formula, space group, case, method, remark, result
GaN, -, Ga interstitial (Ga(i)), HSE06, -, net spin moment (charge +3) 0 μB; net spin moment (charge +2) 1 μB; net spin moment (charge +1) 0 μB
beta-Ga2O3, "C2/m, No. 12", defect pair of substitutional Be on the Ga site and substitutional Cl on the O site (BeGa–ClO), HSE06, another spin is within 0.1 eV, net spin moment (charge +2) 0 μB